Computed values

Within PBEsol on HSE06 bands, hole carriers in β-trigermanium tetranitride [P63/m, hexagonal] (remark: At their thermal speed the carriers would travel less than 0.5 nm between collisions, so transport in bands, which the calculation assumes, doesn't hold) is found to have a conductivity effective mass along a at 300 K of 9.4 m_e and a transport effective mass in the c direction at 300 K of 1.3 m_e.